orthorhombic La1 Nb1 O6 Ti1 (Pna2_1, orthorhombic) | LDA | volume of the unit cell: 434.9 Å³ | number of formula units Z: 4
tetragonal Ag1 Li1 Y2 (P4/mmm, tetragonal) | LDA | unit cell volume: 91.37 Å³ | number of atoms in the cell: 4 | volume per atom: 22.84 Å³
orthorhombic Ta2O5 (ditantalum pentoxide) (Pbam, orthorhombic) | PBEsol | unit cell volume: 243.7 Å³ | number of atoms in the cell: 14
MgCdTe2 (R3m) | HSE06 | conventional cell volume (hexagonal axes): 413.9 Å³ | number of formula units Z: 3 | volume per atom: 34.49 Å³
orthorhombic Ge1 Li1 Mg3 Pd3 Sb2 (Imm2, orthorhombic) | r²SCAN+rVV10 | unit-cell volume: 365.4 Å³ | number of atoms in the cell: 20
monoclinic Ag2 Hf1 S2 Se1 (C2/m, monoclinic) | PBEsol | conventional cell volume: 521.0 Å³ | number of formula units Z: 4 | volume per atom: 21.71 Å³
LaZn2GaAl (Imm2) | r²SCAN | unit cell volume: 196.3 Å³ | number of formula units Z: 2 | volume per atom: 19.63 Å³
triclinic Br5 Cl1 Li1 Rb1 Sn1 (P1, triclinic) | AM05 | cell volume V: 322.5 Å³ | number of atoms in the cell: 9 | volume per atom: 35.84 Å³
monoclinic Ag2 Au1 Cl6 Rb3 (C2/m, monoclinic) | BEEF-vdW | volume of the conventional unit cell: 1058 Å³ | number of atoms in the cell: 24
tetragonal Ca1 Sr1 Zn1 (P4/nmm, tetragonal) | PBEsol | unit cell volume (Z = 2): 199.4 Å³
monoclinic Fe1 H1 O2 (C2/c, monoclinic) | PET-OMat-S (machine-learned potential) (remark: doubtful: this method may have relaxed the cell to another structure than the given one) | volume of the unit cell (Z = 4): 148.0 Å³
Li2MoO4 (R-3) | rVV10 | conventional cell volume (hexagonal axes, Z = 18): 1714 Å³
trigonal Br6 Ga1 Ge1 Rb1 (P312, trigonal) | PBEsol | volume of the conventional unit cell: 313.5 Å³ | number of formula units Z: 1
3R-silver indium oxide | LDA | volume of the conventional unit cell (hexagonal axes): 172.2 Å³ | number of formula units Z: 3
chalcopyrite cadmium tin diarsenide (I-42d, tetragonal) | r²SCAN | unit cell volume (Z = 4): 452.7 Å³
orthorhombic CrOCl (chromium(III) oxide chloride) (Pmmn, orthorhombic) | rVV10 | unit cell volume (6 atoms): 95.64 Å³
tetragonal In1 Mn2 Zr3 (P4/mmm, tetragonal) | r²SCAN | cell volume V: 120.6 Å³ | number of formula units Z: 1
Li2RhGa (F-43m) | vdW-DF-cx | unit cell volume: 214.8 Å³ | number of atoms in the cell: 16 | volume per atom: 13.43 Å³
orthorhombic Co2 Si3 (Pcca, orthorhombic) | r²SCAN | volume of the conventional unit cell: 234.2 Å³ | number of formula units Z: 4
tetragonal Bi2O2Se (bismuth oxyselenide) (I4/mmm, tetragonal) | r²SCAN | unit-cell volume: 186.2 Å³ | number of formula units Z: 2
tetragonal Mg1 S5 Zn4 (I-4, tetragonal) | r²SCAN+rVV10 | volume of the unit cell: 398.8 Å³ | number of formula units Z: 2
cubic Co3 Mn1 (Pm-3m, cubic) | PBE (remark: doubtful) | unit-cell volume (4 atoms): 43.63 Å³
monoclinic Ag2 Sn1 Te3 (Cc, monoclinic) | r²SCAN+rVV10 | unit cell volume (96 atoms): 3156 Å³
CdZn4S4Se (R3m) | LDA | unit-cell volume (hexagonal axes): 608.0 Å³ | number of atoms in the cell: 30 | volume per atom: 20.27 Å³